When Al₄La₃ (space group Immm, #71) is calculated with r2SCAN, the plasma frequency is 2.05 eV, the rms Fermi velocity is 2.78 ×10⁵ m/s, the resistivity times mean free path is 35.2 ×10⁻¹⁶ Ω m², the lowest plasma frequency is 1.46 eV, the highest plasma frequency is 2.79 eV and the resistivity times mean free path along best axis is 19.3 ×10⁻¹⁶ Ω m².

When Sr6ScGa(BO3)6 (space group R-3) is calculated with r2SCAN, the static dielectric constant is 10.

When a Se vacancy defect in ordered Mg₀.₅Zn₀.₅Se₀.₅S₀.₅ (space group P3m1, #156) is calculated with r2SCAN with HSE06 band edges (remark: further charges may be stable), the transition level above valence band (+2/+1) is 1.42 eV, the transition level below conduction band (+2/+1) is 1.44 eV, the transition level above valence band (+1/0) is 1.68 eV and the transition level below conduction band (+1/0) is 1.18 eV.

When Nb₁₃NaO₃₃ (space group C2/m, #12) is calculated with r2SCAN shifted to the HSE06 gap, the refractive index at long wavelengths is 2.15, the electronic permittivity is 4.61, the refractive index at 589 nm is 2.22, the birefringence at long wavelengths is 0.078, the birefringence at 589 nm is 0.091 and the Abbe number is 21.

When substitutional Gd on the Y site in Ga₂ScY₂ (space group P4/mbm, #127) (1 in 12) is calculated with r2SCAN, the substitution energy is 0.2 eV.

We ran r2SCAN+rVV10 on C₁₈H₁₀ClN₃O₃ (space group P-1, #2) and found that its energy above hull is 366 meV/atom, its cohesive energy is 5.37 eV/atom and its density is 1.58 g/cm³.

We ran r2SCAN on K3ClBr2 (space group P-3m1) and found that its lowest optical phonon at the zone centre (negative if imaginary) is 58.75 cm⁻¹, its mean electronic relative permittivity is 2.385, its long-wavelength refractive index (mean over directions) is 1.544 and its birefringence (extraordinary less ordinary index) is -0.002.

We ran r2SCAN+rVV10 on Cs3Mg2GeBr9 (space group P-3m1) and found that its energy above hull is 32 meV/atom, its cohesive energy is 3.21 eV/atom and its density is 4.35 g/cm³.

When FeCaBaN₂ (space group C2/m, #12) is calculated with r2SCAN, the magnetic moment is 0.0 μB per atom.

We ran r2SCAN+rVV10 on Sm₂LaCs₃Te₆ (space group C2/m, #12) and found that its electron density of states mass is 1.2 m_e, its effective density of conduction states at 300 K is 3.5e+19 per cm³, its distance to the next conduction band is 0.27 eV, its hole mass is 0.65 m_e, its hole density of states mass is 1.2 m_e and its effective density of valence states at 300 K is 3.4e+19 per cm³.

When BeRbCl₃ (space group Cmc2₁, #36) (+2.4% uniaxial strain along [001]) is calculated with r2SCAN, the volume is 27 Å³ per atom.

We ran r2SCAN+rVV10 on Se₃S₂ (space group Cc, #9) and found that its energy above hull is 121 meV/atom, its cohesive energy is 2.73 eV/atom and its density is 3.08 g/cm³.